Simulation summary

[PET-MAD, by classical dynamics at 300 K] YB₂C₂ (Pbam), temperature: 1600: linear thermal expansion coefficient at 300 K from molecular dynamics with a universal interatomic potential = 5.3 10⁻⁶/K